{"formula": "MgHg4S3Te2", "sg": "No. 160", "xc": "r2SCAN", "crystallographic density Dx [g/cc]": 6.661, "average distance from each atom to its closest neighbor [Å]": 2.628, "lattice parameter along the a axis [Å]": 4.359, "c [Å]": 53.56, "average Hg-site bond length (4 nearest neighbors) [Å]": 2.660}
{"formula": "CaF2", "sg": "Pn-3m", "xc": "r2SCAN", "crystallographic density Dx [g/cc]": 2.14, "cohesive energy per atom [eV atom⁻¹]": 5.15, "lab value": "CaF2 (CaF2 type, Fm-3m): density = 3.18 g/cm³; CaF2 (Fm-3m): cohesive energy = 1548 kJ/mol"}
{"formula": "Sr8Cu4Mn6O15S4", "sg": "No. 12", "xc": "r²SCAN+rVV10", "crystallographic density Dx [g/cc]": 5.38, "formation energy ΔEcp relative to the most competing phases [meV atom⁻¹]": 19, "cohesive energy per atom [eV atom⁻¹]": 5.19, "density of states at the Fermi level [per eV per atom]": 0.06}
{"formula": "XeBr2", "sg": "No. 139", "xc": "HSE06+D3", "crystallographic density Dx [g/cc]": 2.981, "average distance from each atom to its closest neighbor [Å]": 2.720, "lattice parameter along the a axis [Å]": 5.854, "c [Å]": 9.466, "mean first-shell distance at the Br site [Å]": 2.286}
{"formula": "Co3FeAl4", "sg": "P4/mmm", "xc": "PBEsol", "crystallographic density Dx [g/cc]": 6.255, "average distance from each atom to its closest neighbor [Å]": 2.440, "lattice parameter along the a axis [Å]": 2.825, "c [Å]": 11.33, "average Co-site bond length (14 nearest neighbors) [Å]": 2.612}
{"formula": "Ni5Pt2", "sg": "No. 12", "xc": "r2SCAN", "crystallographic density Dx [g/cc]": 13.45, "formation energy ΔEcp relative to the most competing phases [meV atom⁻¹]": 17, "cohesive energy per atom [eV atom⁻¹]": 5.02, "density of states at the Fermi level [per eV per atom]": 1.06}
{"formula": "Lu15CuTi7WO40", "sg": "P1", "xc": "r²SCANh", "crystallographic density Dx [g/cc]": 7.16}
{"formula": "Mn2WO5", "sg": "No. 14", "xc": "r²SCAN+U", "crystallographic density Dx [g/cc]": 5.94, "formation energy ΔEcp relative to the most competing phases [meV atom⁻¹]": 17}
{"formula": "BeO", "sg": "No. 225", "xc": "r2SCAN", "crystallographic density Dx [g/cc]": 3.50, "formation energy ΔEcp relative to the most competing phases [meV atom⁻¹]": 504, "cohesive energy per atom [eV atom⁻¹]": 5.79, "lab value": "BeO (P63mc): cohesive energy = 6.12 eV per atom (heats of formation); BeO (alpha, P63mc): density = 3.03 g/cm³ (300 K)"}
{"formula": "CuIn2GeO6", "sg": "No. 38", "xc": "r2SCAN", "crystallographic density Dx [g/cc]": 6.66, "formation energy ΔEcp relative to the most competing phases [meV atom⁻¹]": 36, "cohesive energy per atom [eV atom⁻¹]": 4.56, "density of states at the Fermi level [per eV per atom]": 0.05}
{"formula": "Ge5SSe3Te", "sg": "No. 160", "case": "R3m chemical order, 7% hetero-pairs", "xc": "r2SCAN", "crystallographic density Dx [g/cc]": 5.280, "average distance from each atom to its closest neighbor [Å]": 2.643, "lattice parameter along the a axis [Å]": 3.949, "c [Å]": 106.1}
{"formula": "Mg4Zn3O7", "sg": "No. 173", "xc": "r2SCAN", "crystallographic density Dx [g/cc]": 4.07, "formation energy ΔEcp relative to the most competing phases [meV atom⁻¹]": 61, "cohesive energy per atom [eV atom⁻¹]": 4.56}
{"formula": "Cr2CN", "sg": "No. 12", "xc": "r2SCAN", "crystallographic density Dx [g/cc]": 6.08, "cohesive energy per atom [eV atom⁻¹]": 5.13, "density of states at the Fermi level [per eV per atom]": 0.647}
{"formula": "Ba3LaLu2ScO9", "sg": "R3", "xc": "r2SCAN", "crystallographic density Dx [g/cc]": 6.84, "formation energy ΔEcp relative to the most competing phases [meV atom⁻¹]": 20}
{"formula": "a-Ge5As23Se72 (at.%)", "xc": "r²SCAN+rVV10", "remark": "a learned potential made the glass", "mass density ρm [g/cc]": 4.33}
{"formula": "LuNbO4", "sg": "No. 123", "xc": "r2SCAN", "crystallographic density Dx [g/cc]": 8.47, "formation energy ΔEcp relative to the most competing phases [meV atom⁻¹]": 250, "cohesive energy per atom [eV atom⁻¹]": 6.86}
{"formula": "KClO3", "sg": "No. 174", "xc": "r2SCAN", "crystallographic density Dx [g/cc]": 1.84, "formation energy ΔEcp relative to the most competing phases [meV atom⁻¹]": 116, "cohesive energy per atom [eV atom⁻¹]": 2.93, "lab value": "KClO3 (P21/m): density = 2320 kg/m³ (298 K)"}
{"formula": "MnFe4N5", "sg": "Imm2", "xc": "r2SCAN", "crystallographic density Dx [g/cc]": 5.32, "cohesive energy per atom [eV atom⁻¹]": 4.79, "density of states at the Fermi level [per eV per atom]": 0.305}
{"formula": "a-(Ta2O5)0.562(Nb2O5)0.343(BaO)0.095", "xc": "r²SCAN+rVV10", "remark": "a learned potential made the glass", "dens. [g/cc]": 6.311, "modulus of elasticity [GPa]": 85.047, "mean number of nearest neighbours around a cation": 5.853, "average bond distance [Å]": 2.035, "E_form [eV atom⁻¹]": -2.981}
{"formula": "Ni3MnS4", "sg": "P-43m", "xc": "r2SCAN", "crystallographic density Dx [g/cc]": 4.41}
{"formula": "LaSnSbO6", "sg": "No. 149", "xc": "r2SCAN", "crystallographic density Dx [g/cc]": 6.13, "formation energy ΔEcp relative to the most competing phases [meV atom⁻¹]": -8, "cohesive energy per atom [eV atom⁻¹]": 5.33}
{"formula": "Ni2ScNbO6", "sg": "No. 155", "xc": "r²SCAN+U", "crystallographic density Dx [g/cc]": 5.35, "formation energy ΔEcp relative to the most competing phases [meV atom⁻¹]": 51}
{"formula": "La4MgMo2O12", "sg": "P-1", "xc": "r²SCAN+U", "crystallographic density Dx [g/cc]": 6.17, "formation energy ΔEcp relative to the most competing phases [meV atom⁻¹]": 47}
{"formula": "Au5YS4", "sg": "No. 2", "xc": "PBEsol", "crystallographic density Dx [g/cc]": 9.379, "average distance from each atom to its closest neighbor [Å]": 2.354, "lattice parameter along the a axis [Å]": 4.276, "b [Å]": 6.867, "c [Å]": 7.471, "average Y-site bond length (6 nearest neighbors) [Å]": 2.769}
{"formula": "LiBaAs", "sg": "No. 187", "xc": "r²SCAN+rVV10", "crystallographic density Dx [g/cc]": 4.53, "formation energy ΔEcp relative to the most competing phases [meV atom⁻¹]": 44, "cohesive energy per atom [eV atom⁻¹]": 3.45}
{"formula": "Bi7TcSb24Se48", "sg": "No. 1", "xc": "r²SCAN+rVV10", "crystallographic density Dx [g/cc]": 6.06, "formation energy ΔEcp relative to the most competing phases [meV atom⁻¹]": 52, "cohesive energy per atom [eV atom⁻¹]": 3.05, "density of states at the Fermi level [per eV per atom]": 0.00}
{"formula": "Zr2Sn3S10", "sg": "No. 164", "xc": "r²SCAN+D3(BJ)", "crystallographic density Dx [g/cc]": 4.160, "average distance from each atom to its closest neighbor [Å]": 2.567, "lattice parameter along the a axis [Å]": 3.665, "c [Å]": 29.49, "average Zr-site bond length (6 nearest neighbors) [Å]": 2.562}
{"formula": "Gd1.25Y0.75WO6", "sg": "No. 19", "case": "randomly mixed alloy", "xc": "r2SCAN", "crystallographic density Dx [g/cc]": 7.54, "volume in excess of the Vegard's law prediction [%]": 0.0}
{"formula": "Ba2TiSi2O8", "sg": "P4bm", "xc": "r2SCAN", "crystallographic density Dx [g/cc]": 4.41, "formation energy ΔEcp relative to the most competing phases [meV atom⁻¹]": -19, "cohesive energy per atom [eV atom⁻¹]": 6.41, "lab value": "density = 4.45 g/cm³ (fresnoite, single crystal, synthetic)"}
{"formula": "Cu2MoTe5", "sg": "No. 2", "xc": "r²SCAN+rVV10", "crystallographic density Dx [g/cc]": 6.93, "formation energy ΔEcp relative to the most competing phases [meV atom⁻¹]": 37, "cohesive energy per atom [eV atom⁻¹]": 3.46, "density of states at the Fermi level [per eV per atom]": 0.27}
{"formula": "Li4RuO4", "sg": "No. 87", "xc": "r2SCAN", "crystallographic density Dx [g/cc]": 3.507, "average distance from each atom to its closest neighbor [Å]": 1.902, "lattice parameter along the a axis [Å]": 7.557, "c [Å]": 3.198, "average Ru-site bond length (4 nearest neighbors) [Å]": 1.913}
{"formula": "Sc8Ga2Si", "sg": "No. 12", "xc": "r2SCAN", "crystallographic density Dx [g/cc]": 3.70}